| crystal | space group | theory | volume scaling exponent of the magnetic moment | bulk modulus [GPa] |
|---|---|---|---|---|
| Ti4In3Al | P4/mmm | r2SCAN | 2.56 | 102 |
| MnPt5As | P4/mmm | r2SCAN | 0.24 | 209 |
| Y3MnAl3Si2 | P-62m | r2SCAN | 0.78 | 89.6 |
| TiNi2Ir | P4/mmm | r2SCAN | 3.35 | 239 |
| CeHg2 | P6/mmm | r2SCAN | 0.43 | 54.7 |
| La5AlSi2 | I4/mcm | r2SCAN | 2.06 | 42.6 |
| Ca2LaCu | P4mm | r2SCAN | 0.02 | 25.5 |
| Hf2Cu3Au | P4mm | r2SCAN | 0.92 | 152 |
| Ti2FeCoPt2Al2 | P-4m2 | r2SCAN | 1.31 | 183 |
| SrFeBP2O8(OH)2 | C2/c | r2SCAN+U | 0.01 | 82.9 |
| VCr2PtN | P4/mmm | r2SCAN | 1.34 | 208 |
| Ti4In2C | I4_1/amd | r2SCAN | 0.95 | 126 |
| La4Co3O10 | Fmm2 | r2SCAN+U | 0.66 | 174 |
| NaMn3V4O12 | C2/m | r2SCAN+U | 0.31 | 215 |
| Ti5ZnGa4 | P4/mmm | r2SCAN | 1.90 | 123 |
| La9Sn3C2 | P-3m1 | r2SCAN | 4.85 | 48.2 |
| Sc6Mg2C | Fm-3m | r2SCAN | 3.03 | 62.6 |
| Sr3CrNb2O9 | P-3m1 | r2SCAN+U | 0.53 | 181 |
| Ca3V2Si3O12 | P-1 | r2SCAN+U | 0.11 | 156 |
| Hf2Mn3Ni | R-3m | r2SCAN | 1.07 | 114 |
| Sc3FeAg | P2_1/m | r2SCAN | 0.85 | 71.4 |
| Fe2Pt9Au | P4/mmm | r2SCAN | 0.48 | 242 |
| HfNiRu2B | P4/mmm | r2SCAN | 1.20 | 239 |
| FeIrPd | P4/nmm | r2SCAN | 0.59 | 219 |